r²SCAN run on YSc₂GaN₄ in #65, using the YSc₂InN₄ cell parameters finished: calculated minimum vertical band gap = 0.974 eV
r²SCAN run on NaCaBO₃ in #12 (remark: without LO-TO splitting) finished: top zone-centre optical mode = 1253 cm⁻¹
r²SCAN run on C14 Laves phase KAu₂ finished: formation enthalpy = -0.34 eV/atom
PBE0 run on Li₂Ca₂O₃ in #166 finished: magnetic moment = 0.00 μB/atom